CdZn2S3 [Cmc2_1, orthorhombic] (temperature: 300) was studied in HSE06, where its BTE-predicted c-direction phonon thermal conductivity κph at 300 K in HSE06 equals 13.67 W m⁻¹ K⁻¹.

MgZnS2 [I-42d, tetragonal] (temperature: 300) was studied in HSE06, where its BTE-predicted c-direction phonon thermal conductivity κph at 300 K in HSE06 equals 15.57 W m⁻¹ K⁻¹.